Computed values

calcium borohydride borate [Cmc2₁, no. 36], mobile electrons by r2SCAN + SOC → Seebeck coefficient at 900 K (doping 1e+18 per cm³) -638 μV/K, Seebeck coefficient at 900 K (doping 1e+19 per cm³) -440 μV/K, Seebeck coefficient at 900 K (doping 1e+20 per cm³) -248 μV/K, Seebeck coefficient at 900 K (doping 1e+21 per cm³) -89 μV/K
Ra₂ScOsO₆ [Fm3̄m, no. 225] by r2SCAN meta-GGA → formation energy -2.69 eV/atom
rocksalt gadolinium monotelluride(110) slab, outermost layer half a layer of GdTe, subsurface GdTe by r2SCAN+rVV10 → outer atoms move out from slab middle (Gd) -0.53 Å, outer atoms move out from slab middle (Te) 0.03 Å
a-Al₀.₇₂Si₀.₂₈O₁.₆₄ by r2SCAN with HSE06's shift (remark: a learned potential made the glass) → computed Tauc gap 5.961 eV, refractive index at 633 nm 1.617
Ca₂GaNbO₆ [C2/m, no. 12] by r2SCAN meta-GGA → energy above hull 18 meV/atom, cohesive energy 6.00 eV/atom, density 4.88 g/cm³
LiBr (100) grown on MgSc₂S₄ (100) by r2SCAN+rVV10 with HSE06 band edges → valence offset (film less substrate) -0.131 eV, conduction offset (film less substrate) 3.39 eV
CrMnB₂ [Amm2, no. 38] by r2SCAN meta-GGA → bulk modulus 258 GPa
Cs₃PaCl₈ [I4̄2m, no. 121] by r2SCAN+rVV10 shifted to the HSE06 gap → refractive index at 589 nm (across c) 1.82, refractive index at 589 nm (along c) 1.87
Zn₂Ge₃O₈(112̄0) slab [P6₃mc, no. 186] by r2SCAN+U → surface ionization energy 7.31 eV
YB [Cmcm, no. 63] by HSE06 hybrid DFT → volume 18.4 Å³/atom
La₃Ni₂PdSn₃ [P6̄2m, no. 189] by r2SCAN meta-GGA → computed band gap with spin-orbit coupling 0.00 eV
NiCu₅Al₂ [Pbam, no. 55] by r2SCAN meta-GGA → interband ε2 (0.5 eV) 69, interband ε2 (0.75 eV) 29, interband ε2 (1 eV) 14, interband ε2 (1.25 eV) 10, interband ε2 (1.5 eV) 9.8, interband ε2 (2 eV) 9.5